Simulation summary

crystal	symmetry	method	elastic stiffness constant C11 [GPa]	elastic stiffness constant C12 [GPa]	elastic stiffness constant C13 [GPa]	elastic stiffness constant C22 [GPa]	elastic stiffness constant C23 [GPa]	elastic stiffness constant C33 [GPa]
Ru2O5 (ruthenium oxide)	C2/m	DFT (r2SCAN)	163	57.9	134	404	88.2	289